Computed values

Ba₂SnTe₂Se₂(001) surface in P2₁/m, monoclinic, Ba termination above Te by r²SCAN+rVV10 => surface energy 0.44 J/m²
Eu₂Pt₂O₇(331) surface in Fd3̄m, cubic by r2SCAN meta-GGA => surface energy 1.51 J/m²
PrPaC₂(011̄8) surface in R3̄m, rhombohedral by r2SCAN meta-GGA => surface energy 1.41 J/m²
Mg₄RhNi(110) surface in P4/mmm, tetragonal, 4.4 Å thick film by HSEsol (remark: doubtful: it includes the strain energy of another functional's geometry) => surface energy 1.30 J/m²
PbThTe3 in Fddd, (111) surface by r2SCAN meta-GGA => surface energy 0.24 J/m²
TaRu₂(001) surface in I4₁/amd, tetragonal, 18.0 Å thick film by DFT (PBEsol) => surface energy 2.99 J/m²
SrMn(SeO₃)₂(011) surface in P2₁/c, monoclinic, O termination above Mn by r²SCAN+U => surface energy 0.34 J/m²
Rb3Ag4F12 in Im-3m, (100) surface by r2SCAN meta-GGA => surface energy 0.36 J/m²
SrZnGa₂Sn(100) surface in Imm2, orthorhombic, 4.5 Å thick film by HSE06 hybrid DFT (remark: doubtful: it includes the strain energy of another functional's geometry) => surface energy 0.63 J/m²
Nb2AuC in R3m, (11-20) surface, 9.4 Å film by HSE06 hybrid DFT (remark: doubtful: it includes the strain energy of another functional's geometry) => surface energy 2.35 J/m²
Ca2Cu3O5 in Cmmm, (100) surface, ending in Ca2Cu3O5 over Ca2Cu3O5 by r2SCAN meta-GGA => surface energy 1.28 J/m²
BaPdZn2 in Cmcm, (001) surface, 7.6 Å film by MACE-MPA-0 (machine-learned potential) => surface energy 0.67 J/m²
Bi₂Sb₂Te₃(112̄0) surface in R3̄m, rhombohedral, 10.9 Å thick film by HISS (remark: doubtful: it includes the strain energy of another functional's geometry) => surface energy 0.40 J/m²
Mg3Zn2Ga3 in Pmmm, (112) surface by r2SCAN meta-GGA => surface energy 0.61 J/m²
ZnBeSiO4 in R3, (21-31) surface by r2SCAN meta-GGA => surface energy 1.28 J/m²
Pt₇InSi₂(001) surface in I4/mmm, tetragonal by r2SCAN meta-GGA => surface energy 1.61 J/m²
Ca3SbN in P63/mmc, (10-12) surface by r²SCAN+rVV10 => surface energy 1.06 J/m²
LiHg₃(0001) surface in P6₃/mmc, hexagonal, LiHg₃ termination above LiHg₃ by r2SCAN meta-GGA => surface energy 0.42 J/m²
LiTiGa₆(113) surface in P4/mmm, tetragonal by r2SCAN meta-GGA => surface energy 0.74 J/m²
Mg4Si7O18 in Cccm, (101) surface by r2SCAN meta-GGA => surface energy 1.26 J/m²
Y₂ZnIn(110) surface in Fm3̄m, cubic, 5.1 Å thick film by MACE-MPA-0 (machine-learned potential) => surface energy 0.90 J/m²
carbonyl sulphide(123̄2) surface in R3m, rhombohedral by r²SCAN+rVV10 => surface energy 0.13 J/m²
tetragonal trinickel phosphide(130) surface, spin-unpolarized by r2SCAN meta-GGA => surface energy 1.85 J/m²
BaAu₃Bi₃(123̄1) surface in P6₃/m, hexagonal by r2SCAN meta-GGA (remark: perhaps lowered by a distortion) => surface energy 0.44 J/m²
mercury(II) telluride(211) surface in F4̄3m, cubic by r2SCAN meta-GGA => surface energy 0.19 J/m²
wollastonite (monocalcium silicate) in P1̄, triclinic, (001) slab by r2SCAN meta-GGA => surface energy 0.78 J/m²
C₂₂H₁₈CuLu₂N₂O₁₈(011̄) surface in P1̄, triclinic, H (out of CH) termination above 3 H (out of CH₄), C, CH (out of CH₄), C (out of CH) and H by r²SCAN+rVV10 => surface energy 0.15 J/m²
aluminium antimonide(100) surface by r2SCAN meta-GGA => surface energy 0.88 J/m²
Zr₂PtSi₂(112) surface in Immm, orthorhombic by r2SCAN meta-GGA => surface energy 1.81 J/m²
FeNbTe₃(100) surface in P2₁/m, monoclinic by r2SCAN meta-GGA => surface energy 0.05 J/m²
AlSiCN(110) surface in Pmn2₁, orthorhombic by r2SCAN meta-GGA => surface energy 2.47 J/m²
ordered In₀.₇₅Ga₀.₂₅Sb(331) surface in P4̄3m, cubic by r²SCAN+rVV10 => surface energy 0.67 J/m²